LiHIBr [Cm] by PET-OMat-S (machine-learned potential) -> unit cell volume (Z = 2) 225.2 Å³